DFT results

* Au1 O56 P16 Si7 [P1̄]: DFT (r2SCAN) (remark: the magnetic order is undecided) total magnetic moment per formula unit 1.00 μB
* Li1 Se2 Zr1 [P3̄m1]: r2SCAN+rVV10 magnetic moment per formula unit 0.00 μB
* A15 Nb₃Pb: optB88-vdW M_tot 0.00 μB per formula unit
* ATH (Al(OH)₃) [P1̄]: r2SCAN+D4 total magnetic moment 0.00 μB per formula unit
* Ni1 O24 P6 Sb3 [R3]: r2SCAN+U M_tot per f.u. 3.00 μB
* C14 Laves phase NbFe2 [P63/mmc]: DFT-PBE net magnetic moment 2.19 μB/formula unit
* B1 Ga6 [C2/m]: DFT (r2SCAN) magnetic moment 0.00 μB per formula unit
* La5 Sn1 Zn2 [I4/mcm]: DFT (r2SCAN) magnetic moment 0.87 μB per formula unit
* NbRe2Se2Te4 [P3m1]: DFT-PBEsol (remark: another spin order may be lower) magnetic moment 0.85 μB per formula unit
* NaCl-type lanthanum monoselenide: DFT-PBE total magnetic moment 0.00 μB per formula unit
* Al1 Cl6 Cr1 [R3]: r2SCAN+U+rVV10 (remark: the magnetic order is undecided) net magnetic moment 3.00 μB/formula unit
* zinc metagermanate (ZnGeO₃) [Pbam]: r2SCAN+rVV10 net moment 0.00 μB/formula unit
* Ce2 O7 Y2 [Fd3̄m]: r2SCAN+rVV10 net magnetic moment 0.00 μB/formula unit
* Cu1 Pt1 S2 Sb1 [Cmc2₁]: DFT (r2SCAN) total spin moment per formula unit 0.00 μB
* Ca2 O4 Ti1 [Fd3̄m]: r2SCAN+U total spin moment 0.00 μB per formula unit
* Ac1 Fe1 H8 Mg2 [P3̄m1]: DFT (r2SCAN) net magnetic moment 0.00 μB per formula unit
* Ba8 N2 Rh1 [C2/m]: r2SCAN+rVV10 total magnetic moment 0.60 μB/formula unit
* selenious anhydride (SeO₂) [Ama2]: DFT (r2SCAN) net magnetic moment 0.00 μB per formula unit
* Cs3 F4 Tl1 [Pm3̄m]: r2SCAN+rVV10 net moment per formula unit 0.00 μB
* Sr2 Te3 [P1̄]: r2SCAN+rVV10 net magnetic moment 0.00 μB/formula unit
* Na1 S7 Si1 Y3 [P6₃]: r2SCANh total spin moment 0.00 μB/formula unit
* Br6 Cs2 Li1 Zr1 [R3̄m]: r2SCAN+rVV10 total magnetic moment 0.00 μB per formula unit
* Fe1 Li4 O6 Sn1 [C2]: r2SCAN+U net magnetic moment 0.00 μB per formula unit
* β-Ni2As2O7 [C2/m]: DFT (r2SCAN) magnetic moment 0.00 μB per formula unit